DFT results

compound; space group; method; remark; total magnetic moment per formula unit [μB]
LiAuC2; P-6m2; DFT-r2SCAN; -; 0.00
Fe4Pt3Ni; P4/mmm; SOGGA; another spin order may be lower; 12.85
Fe3RhGe4; R3; DFT-r2SCAN; -; 0.00
BaAuSn; Imm2; DFT-r2SCAN; -; 0.00